DFT results

r2SCAN with spin–orbit coupling gives orthorhombic IrNi4Fe [Cmmm] a magnetic anisotropy ΔE of 0.23 meV per magnetic atom, a magnetic hardness parameter √(K/(μ₀M_s²)) of 1.64, a theoretical limit of the magnetic energy product (BH)_max of 251 kJ/m³ and a total spin magnetisation (μ₀M_spin) of 1.12 T.
r2SCAN with spin–orbit coupling gives tetragonal Ni9V2Sc [P4/mmm] a magnetic anisotropy ΔE of -0.046 meV per magnetic atom.
r2SCAN with spin–orbit coupling gives tetragonal AlNi6Ge [P4/mmm] a magnetic anisotropy ΔE of 0.0007 meV per magnetic atom and a total spin magnetisation (μ₀M_spin) of 0.16 T.